Calculated properties

TaGe2 [I4/mmm] was studied in DFT-PBEsol, where its basal-plane resistivity scaling figure of merit (ρ_0λ) equals 12.27 10⁻¹⁶ Ω m² and its c-axis resistivity scaling figure of merit (ρ_0λ) equals 17.41 10⁻¹⁶ Ω m².
InAuZr [P6_3mc] was studied in DFT-PBEsol, where its basal-plane resistivity scaling figure of merit (ρ_0λ) equals 36.67 10⁻¹⁶ Ω m², its c-axis resistivity scaling figure of merit (ρ_0λ) equals 34.34 10⁻¹⁶ Ω m², its Poisson's ratio ν_H in the Hill approximation equals 0.292, its isotropic aggregate V_P equals 4.112 km/s, its v_t (polycrystal) equals 2.227 km/s and its Debye temperature derived from elastic moduli equals 270.7 K.
LaSr [P-6m2] (lattice parameters set to CaLa values) was studied in DFT-PBEsol, where its basal-plane resistivity scaling figure of merit (ρ_0λ) equals 15.27 10⁻¹⁶ Ω m² and its c-axis resistivity scaling figure of merit (ρ_0λ) equals 12.20 10⁻¹⁶ Ω m².
Ga2Mg [R-3m] was studied in DFT-r2SCAN, where its basal-plane resistivity scaling figure of merit (ρ_0λ) equals 8.280 10⁻¹⁶ Ω m² and its c-axis resistivity scaling figure of merit (ρ_0λ) equals 13.06 10⁻¹⁶ Ω m².